Calculated properties

[r2SCAN+rVV10] TiV₃Se₈ in R3̄m: electrons per atom (filled shells, Ti 3d) = 2.7, band centre from the Fermi level (filled shells, Ti 3d) = -2.72 eV, electrons per atom (filled shells, V 3d) = 3.8, band centre from the Fermi level (filled shells, V 3d) = -2.25 eV, electrons per atom (filled shells, Se 4p) = 4.4, band centre from the Fermi level (filled shells, Se 4p) = -2.96 eV
[r2SCAN+rVV10] Cs₂Rb₂OCl₂ in I4/mmm: electrons per atom (filled shells, Cl 3p) = 5.8, band centre from the valence band top (filled shells, Cl 3p) = -4.15 eV
[r2SCAN+rVV10] K₃CePu₂S₆ in C2/m: electrons per atom (filled shells, Pu 5f) = 5.3, band centre from the valence band top (filled shells, Pu 5f) = -1.15 eV, electrons per atom (filled shells, S 3p) = 4.8, band centre from the valence band top (filled shells, S 3p) = -3.21 eV
[r2SCAN+rVV10] YMnInSe₃ in Cmcm: electrons per atom (filled shells, Y 4d) = 1.9, electrons per atom (filled shells, Mn 3d) = 5.3, band centre from the valence band top (filled shells, Mn 3d) = -3.01 eV, electrons per atom (filled shells, In 5s) = 1.9, band centre from the valence band top (filled shells, In 5s) = -3.06 eV, electrons per atom (filled shells, In 5p) = 0.9
[DFT (r2SCAN)] Ti5AuGa2 in I4/mcm: electrons per atom (filled shells, Ga 4p) = 2.7, band centre from the Fermi level (filled shells, Ga 4p) = -2.43 eV
[r2SCAN+rVV10] Ba2LaGeSe5 in Cmc21: electrons per atom (filled shells, Ba 5p) = 6.0, band centre from the Fermi level (filled shells, Ba 5p) = -13.47 eV, electrons per atom (filled shells, La 5d) = 1.8, electrons per atom (filled shells, La 4f) = 0.2, band centre from the Fermi level (filled shells, La 4f) = -2.12 eV, electrons per atom (filled shells, Ge 4s) = 1.5
[r2SCAN+U] Li₄Cu₃Mn(PO₄)₄ in Pm: electrons per atom (filled shells, O 2p) = 5.1, band centre from the valence band top (filled shells, O 2p) = -4.32 eV
[DFT (r2SCAN)] Ba₂CuAu₆Bi in C2/m: electrons per atom (filled shells, Ba 5p) = 6.0, band centre from the Fermi level (filled shells, Ba 5p) = -13.97 eV, electrons per atom (filled shells, Cu 3d) = 9.8, band centre from the Fermi level (filled shells, Cu 3d) = -2.51 eV, electrons per atom (filled shells, Au 5d) = 9.8, band centre from the Fermi level (filled shells, Au 5d) = -4.44 eV
[DFT (r2SCAN)] Hf₇B₆CN₂ in Cmmm: electrons per atom (filled shells, N 2p) = 4.1, band centre from the Fermi level (filled shells, N 2p) = -5.41 eV
[DFT (r2SCAN)] Y₁₂Ni₆Sb in Im3̄: electrons per atom (filled shells, Sb 5p) = 4.0, band centre from the Fermi level (filled shells, Sb 5p) = -3.10 eV
[DFT (r2SCAN)] Ag₄In₂Ga in P3m1: electrons per atom (filled shells, Ag 4d) = 9.8, band centre from the Fermi level (filled shells, Ag 4d) = -5.11 eV, electrons per atom (filled shells, In 5s) = 1.2, band centre from the Fermi level (filled shells, In 5s) = -5.57 eV, electrons per atom (filled shells, In 5p) = 2.3, band centre from the Fermi level (filled shells, In 5p) = -3.87 eV
[r2SCAN+rVV10] K₃TlTe₂ in Ibam: electrons per atom (filled shells, K 3p) = 6.0, band centre from the valence band top (filled shells, K 3p) = -14.43 eV, electrons per atom (filled shells, Tl 6s) = 1.9, band centre from the valence band top (filled shells, Tl 6s) = -5.26 eV, electrons per atom (filled shells, Tl 6p) = 1.3, electrons per atom (filled shells, Te 5s) = 1.8
[r2SCAN+U] Cs2NpF7 in C2/c: electrons per atom (filled shells, F 2p) = 5.5, band centre from the valence band top (filled shells, F 2p) = -2.55 eV
[DFT (r2SCAN)] La₅Pt₂In in I4/mcm: electrons per atom (filled shells, La 5d) = 2.1, band centre from the Fermi level (filled shells, La 5d) = -1.83 eV, electrons per atom (filled shells, La 4f) = 0.2, band centre from the Fermi level (filled shells, La 4f) = -1.71 eV, electrons per atom (filled shells, Pt 5d) = 8.9, band centre from the Fermi level (filled shells, Pt 5d) = -3.58 eV
[r2SCAN+rVV10] Cs₂TaCl₄F₂ in C2/m: electrons per atom (filled shells, F 2p) = 5.5, band centre from the valence band top (filled shells, F 2p) = -6.73 eV
[DFT (r2SCAN)] Ba₂Ga₃Al₄Si in P4̄m2: electrons per atom (filled shells, Al 3p) = 2.2, band centre from the Fermi level (filled shells, Al 3p) = -3.60 eV, electrons per atom (filled shells, Si 3p) = 3.0, band centre from the Fermi level (filled shells, Si 3p) = -3.25 eV
[r2SCAN+U] In₂UCl₆ in P2₁/c: electrons per atom (filled shells, In 5s) = 1.9, band centre from the valence band top (filled shells, In 5s) = -1.79 eV, electrons per atom (filled shells, In 5p) = 0.7, electrons per atom (filled shells, U 6d) = 2.1, electrons per atom (filled shells, U 5f) = 2.8, band centre from the valence band top (filled shells, U 5f) = -0.77 eV
[r2SCAN+rVV10] BaSb2S4 in P21/c: electrons per atom (filled shells, Ba 5p) = 6.0, band centre from the valence band top (filled shells, Ba 5p) = -12.42 eV, electrons per atom (filled shells, Sb 5s) = 1.8, band centre from the valence band top (filled shells, Sb 5s) = -8.19 eV, electrons per atom (filled shells, Sb 5p) = 2.4, electrons per atom (filled shells, S 3p) = 4.8
[DFT (r2SCAN)] TmAgSn in P6₃mc: electrons per atom (filled shells, Sn 5p) = 3.3, band centre from the Fermi level (filled shells, Sn 5p) = -2.80 eV
[DFT (r2SCAN)] La₆In₂Ge in P6̄2m: electrons per atom (filled shells, La 5d) = 2.1, band centre from the Fermi level (filled shells, La 5d) = -1.22 eV, electrons per atom (filled shells, La 4f) = 0.1, band centre from the Fermi level (filled shells, La 4f) = -0.88 eV, electrons per atom (filled shells, In 5s) = 1.2, band centre from the Fermi level (filled shells, In 5s) = -5.13 eV
[r2SCAN+rVV10] Gd₂SbI₂ in P3̄m1: electrons per atom (filled shells, Gd 5d) = 2.1, electrons per atom (filled shells, Gd 4f) = 7.1, band centre from the Fermi level (filled shells, Gd 4f) = -6.39 eV, electrons per atom (filled shells, Sb 5s) = 1.5, band centre from the Fermi level (filled shells, Sb 5s) = -9.88 eV, electrons per atom (filled shells, Sb 5p) = 3.8
[DFT (r2SCAN)] LaPdSn₃ in Cmmm: electrons per atom (filled shells, La 5d) = 2.2, band centre from the Fermi level (filled shells, La 5d) = -2.15 eV, electrons per atom (filled shells, La 4f) = 0.1, band centre from the Fermi level (filled shells, La 4f) = -1.63 eV, electrons per atom (filled shells, Pd 4d) = 9.3, band centre from the Fermi level (filled shells, Pd 4d) = -3.75 eV
[DFT (r2SCAN)] Cu₄Si in I4/m: electrons per atom (filled shells, Cu 3d) = 9.7, band centre from the Fermi level (filled shells, Cu 3d) = -3.56 eV, electrons per atom (filled shells, Si 3p) = 3.5, band centre from the Fermi level (filled shells, Si 3p) = -4.61 eV
[DFT (r2SCAN)] Ca₁₂MgCu₆ in Im3̄: electrons per atom (filled shells, Cu 3d) = 9.9, band centre from the Fermi level (filled shells, Cu 3d) = -3.06 eV